Cs2AgSbCl6 double perovskite (Fm-3m) by DFT-r2SCAN => volume of the conventional unit cell (Z = 4) 1223 Å³
CaHgH3F (Amm2) by PBE+D3(BJ) => volume of the conventional unit cell (12 atoms) 173.7 Å³, volume per atom 14.48 Å³
Ga4As3Bi (P-4m2) by DFT-PBE => volume of the conventional unit cell 207.8 Å³, number of formula units Z 1, volume per atom 25.97 Å³
TaTi2AlB (P4/mmm) by MS-B86bl => volume of the conventional unit cell 78.56 Å³, number of atoms in the cell 5, volume per atom 15.71 Å³
ZrNi6Si4 (P-6m2) by HSE12s => volume of the conventional unit cell 130.3 Å³, number of formula units Z 1
PuMnH8 (Fm-3m) by DFT-r2SCAN => volume of the conventional unit cell (40 atoms) 264.4 Å³
PdAg5Sn2 (Pmm2) by PET-OMat-S (machine-learned potential) => volume of the conventional unit cell 150.8 Å³, number of formula units Z 1, volume per atom 18.85 Å³
ordered Mg0.25Cd0.125Zn0.625O (Pm) by DFT-PBEsol => volume of the conventional unit cell (16 atoms) 197.7 Å³
Cs2CaBi3 (P63/mmc) by DFT-PBE => volume of the conventional unit cell (Z = 2) 497.9 Å³
PtGaSi (P4/nmm) by DFT-r2SCAN => volume of the conventional unit cell (Z = 2) 99.78 Å³
Ruddlesden-Popper strontium orthotitanate by vdW-DF3-opt2 => volume of the conventional unit cell (Z = 2) 189.6 Å³
MgSnN2 (magnesium tin nitride) (R3m) by PET-OMAD-S (machine-learned potential) => volume of the conventional unit cell (hexagonal axes, 12 atoms) 168.8 Å³
Zr2Pt12CuAg (I4/mmm) by EAM (force field) => volume of the conventional unit cell (Z = 2) 506.5 Å³
Pb5Ge3O8 (Cm) by DFT-r2SCAN => volume of the conventional unit cell (32 atoms) 574.0 Å³, volume per atom 17.94 Å³
TiCo5Pt4 (P4/mmm) by DFT-PBEsol => volume of the conventional unit cell 129.4 Å³, number of atoms in the cell 10
MgCdZn2Te4 (Fmm2) by DFT-r2SCAN => volume of the conventional unit cell 1006 Å³, number of formula units Z 4, volume per atom 31.43 Å³